According to r2SCAN+D3(BJ)+SOC, 2H-vanadium ditelluride (P63/mmc) (remark: other calculations of this phase find no net moment) has a magnetic moment of 1.01 μB/formula unit.

According to r2SCAN+rVV10, 6H-silicon carbide has a net moment of 0.00 μB/formula unit.

According to r2SCAN+rVV10, CsK2LaCl6 (Fm-3m) has a net magnetic moment of 0.00 μB/formula unit.

According to r²SCAN, SrCr2Ge2O8 (P-3) has a net moment of 0.00 μB/formula unit.

According to r²SCAN, Li6SiS4I2 (P21) has a magnetic moment per formula unit of 0.00 μB.

At the r²SCAN level, Na2Ba2UO2S4 (P-1) shows a net magnetic moment of 0.00 μB per formula unit.

According to r²SCAN, Sr2YAgCu2O7 (Ima2) has a net magnetic moment per f.u. of 0.00 μB.

According to r²SCAN, fluorite-type terbium dihydride (remark: 4f moments left out) has a total spin moment of 0.00 μB per formula unit.

According to r2SCAN+rVV10, FeNbTe3 (P21/m) has a net moment per formula unit of 0.00 μB.

At the r2SCAN+rVV10 level, ZrSnF6 (P2/c) shows a net magnetic moment of 0.00 μB/formula unit.

At the r2SCAN+rVV10 level, Co5PdTe12 (C2/m) shows a net magnetic moment per f.u. of 0.00 μB.

According to r²SCAN, LaPd6Te2 (I4mm) has a net magnetic moment of 0.00 μB per formula unit.

According to r²SCAN, La3IrGa (C2/m) has a magnetic moment of 0.02 μB per formula unit.

At the PBE0 level, calcium metatantalate (CaTa2O6) (P-31m) shows a magnetic moment per formula unit of 0.00 μB.

At the r²SCAN level, NiPdPtAu (P4mm) shows a total magnetic moment of 1.61 μB/formula unit.

According to vdW-DF-cx, thallium(I) hydroxide (TlOH) (P-3m1) has a net moment per formula unit of 0.00 μB.

According to r2SCAN+U, CuNb2O6 (I222) has a total magnetic moment of 0.00 μB per formula unit.

At the r²SCAN level, DyCuAl3 (I4mm) (remark: 4f moments left out) shows a net moment of 0.00 μB/formula unit.

According to r2SCAN0, pentacalcium trialuminate (Ca5Al6O14) (Cmc21) has a magnetic moment per formula unit of 0.00 μB.

According to PBEsol, Ba4Hf3RuO12 (P4/mmm) (remark: another spin order may be lower) has a magnetic moment of 1.4 μB per formula unit.

According to r²SCAN, Ni14GeSb (P4/mmm) has a total magnetic moment per formula unit of 0.00 μB.

According to rev-vdW-DF2, Sn2TaMoS4 (P-6m2) has a total magnetization of 0.00 μB per formula unit.

According to optB88-vdW, CoNiHg2 (P4/mmm) (remark: another spin order may be lower) has a total magnetic moment of 0.88 μB/formula unit.

At the r²SCAN level, Co2MnIn (P4/mmm) shows a magnetic moment of 0.00 μB per formula unit.

At the optPBE-vdW level, Ru2Co3Ni (Pm) (remark: another spin order may be lower) shows a magnetic moment of 4.68 μB per formula unit.

According to r2SCAN+rVV10, CsK2BS3 (Pmmn) has a magnetic moment of 0.00 μB/formula unit.

According to r²SCAN, CoRu3 (P-3m1) (remark: the magnetic order is undecided) has a magnetic moment of 1.81 μB per formula unit.

At the r2SCAN+rVV10 level, Y2PtSe5 (C2/m) shows a net moment of 0.00 μB/formula unit.

According to PBEsol, MnInSn (I4mm) (remark: another spin order may be lower) has a net magnetic moment of 3.46 μB per formula unit.

According to r2SCAN+rVV10, Tm2GeTe4 (P4122) (remark: 4f moments left out) has a magnetic moment per formula unit of 0.00 μB.

At the r2SCAN+rVV10 level, Si2TeSe (Pm) shows a magnetic moment of 0.00 μB per formula unit.

At the r²SCAN level, magnesium zirconate (MgZrO3) (R-3) shows a total spin moment per formula unit of 0.00 μB.